KCu2NbS4 in No. 40 by HSE06 -> calculated energy gap 2.73 eV
Ca3AgIn2 in Cmmm by r2SCAN -> avg. Bader charge (Ca) 1.32 e, avg. Bader charge (Ag) -1.38 e, avg. Bader charge (In) -1.29 e
Tl2PtAs2S6 in No. 147 by r²SCAN+rVV10 -> nearest-neighbour bond length d(As–S) 2.26 angstrom, nearest-neighbour bond length d(Pt–S) 2.39 angstrom, nearest-neighbour bond length d(Tl–As) 3.15 angstrom
CaBe2As2 in No. 164, at a temperature of 300 K by r2SCAN -> frequency below which phonons contribute 50% of κL 117 cm-1, frequency below which phonons contribute 90% of κL 168 cm-1
Sc2Se3 in No. 148, p-type carriers by HSE06 + SOC -> maximum PF/τ at room temperature 4.6 ×10¹⁰ W/(m K² s), maximum PF/τ at 600 K 14 ×10¹⁰ W/(m K² s), maximum PF/τ at 900 K 25 ×10¹⁰ W/(m K² s)
CaY7Mn7ThO24 in No. 1 by r²SCANh -> crystal density 5.91 g/cc, energy above the convex hull of competing phases 48 meV atom⁻¹
ordered W0.5Mo0.5S2 in No. 38 by r²SCAN+rVV10 (remark: without LO-TO splitting) -> ω_max(Γ) 458 cm-1
Ag2ScGaSSe3 in P1 by MS2 (remark: doubtful: it includes the strain energy of another functional's geometry) -> formation enthalpy -0.71 eV atom⁻¹
film of TaN (10-10) [P-6m2] on SnSe (010) [Cmcm] by r²SCAN+rVV10 with HSE06 band edges (remark: this method failed a lab check: a barrier's change between two metals on one substrate) -> n-type barrier height 0.50 eV, p-type barrier height -0.01 eV
KNpO2(NO3)3 in C2/c by r²SCAN+U -> E above hull 0.0 meV atom⁻¹, crystal density 3.59 g/cc
SrY2O4 in Pnma, interstitial Y, in the growth that favours it most by r²SCAN with HSE06 band edges (remark: further charges may be stable) -> defect formation energy at the valence band maximum (q = -3) 23.91 eV
AgNbBr6 in No. 148 by r²SCAN+rVV10 -> occupation n_4d per Ag atom 9.9, occupied Ag 4d band centre relative to the VBM -2.38 eV, occupation n_4d per Nb atom 3.6, occupation n_4p per Br atom 5.3, occupied Br 4p band centre relative to the VBM -2.22 eV
K2AgUCl8 in No. 10 by HSE06 -> maximum absolute local magnetic moment on U (atomic-sphere integration) 1.06 Bohr magnetons
Sc5S6 in No. 12, isolated Ga solute atom by r2SCAN (remark: it replaces S) -> dissolution enthalpy under solute-saturated conditions 1.23 eV, ΔV on adding the solute 6.4 Å³ per solute atom
SrHfS3 in No. 148 by r²SCAN+rVV10 -> E above hull 65 meV atom⁻¹, E_coh 5.63 eV atom⁻¹, crystal density 4.81 g/cc, energy of formation including the spin-orbit interaction -2.055 eV atom⁻¹
Ca2RuO4 in No. 14, isolated Sr solute atom by r2SCAN (remark: it replaces Ca) -> dissolution enthalpy under solute-saturated conditions 0.19 eV, ΔV on adding the solute 4.1 Å³ per solute atom
orthorhombic Ag2BaSnS4 (001) with a cubic TaN (100) overlayer by r²SCAN+rVV10 -> closest atomic contact across the interface 2.55 angstrom, interface dipole potential step ΔV -0.97 eV
MnFe4Pt3Pd4 in No. 47, [100], [010] shear strain component = +1.5% by PBEsol (remark: not the ground state) -> mean distance to the closest neighbouring atom 2.639 angstrom, shortest bond length from Pd to its first coordination sphere 2.611 angstrom, longest Pd–neighbour distance in the first coordination sphere 2.767 angstrom
C26H30Co2N16O6 in No. 2 by r²SCAN+rVV10 -> E above hull 272 meV atom⁻¹, E_coh 4.79 eV atom⁻¹, crystal density 1.69 g/cc
Hf3Pt12Zn in No. 123 by r2SCAN -> position of the reflectivity dip 530 nm, R_min at the reflectivity dip 57 %
PrCu2Si2 in No. 139 by r2SCAN -> interband imaginary permittivity ε″ at 0.5 eV 15, interband imaginary permittivity ε″ at 0.75 eV 14, interband imaginary permittivity ε″ at 1 eV 12, interband imaginary permittivity ε″ at 1.25 eV 15, interband imaginary permittivity ε″ at 1.5 eV 20, interband imaginary permittivity ε″ at 2 eV 19
Y2Ir2Al3 in No. 12 by r2SCAN -> DOS at EF 0.46 per eV per atom
ordered Hf0.5Zr0.5O2 in No. 7, Mg–Al complex (MgHf–AlZr), ordered alloy by HSE06 (remark: the host may rearrange around Al_Zr–Mg_Hf(0); Al_Zr–Mg_Hf can rearrange into a lower defect; the host may rearrange around Mg_Hf(0)) -> pairing energy (isolated defects minus complex) for neutral pair from neutral constituents 1.34 eV
alpha-KrF2, pressurized to 2 GPa by r²SCAN+D3(BJ) -> volume 16.4 Å3/atom
Sm2Mo2O7 in No. 88 by r²SCAN+U -> avg. Bader charge (Sm) 2.23 e, avg. Bader charge (Mo) 2.37 e, avg. Bader charge (O) -1.32 e
ZnInON in No. 26 by r2SCAN -> nearest-neighbour bond length d(Zn–N) 1.97 angstrom, nearest-neighbour bond length d(In–N) 2.09 angstrom, nearest-neighbour bond length d(Zn–O) 2.11 angstrom
MoCoP in P-62m by r²SCAN + SOC -> net spin magnetization 0.06 T
Sc6ZnP2S3 in No. 12 by r2SCAN -> σ_abs/V for a small spherical nanoparticle in water at λ = 400–700 nm 23 μm²/μm³, σ_abs/V for a small spherical nanoparticle in water at λ = 700–1350 nm 9.0 μm²/μm³
NiSi2 in Fm-3m, V migration by the vacancy mechanism, fluorite-type, on Ni's site, paired with a vacancy of Ni by r2SCAN (remark: The search reached its limit of time before it had tried every likely hop, so a lower path is likelier than usual; The final single points moved r2SCAN's barrier by +0.37 eV, so it depends on the k-points, or on which electronic state a run finds; In r2SCAN the search met a form with two or more host atoms on other elements' sites, 2.4 eV under the path's top) -> three-dimensional migration energy 3.17 eV, highest transition-state energy among solute hops 3.00 eV
La3CuN in No. 123 by PBEsol -> ρ(300 K) 42.7 μΩ·cm
Fe3Si4 in C2/m by r2SCAN -> avg. Bader charge (Fe) -0.11 e, avg. Bader charge (Si) 0.09 e
SrCa3Ru2Ga2 in Cm, +1.12% shear strain between [010] and [100] by r²SCAN+SOC -> calculated energy gap 0.00 eV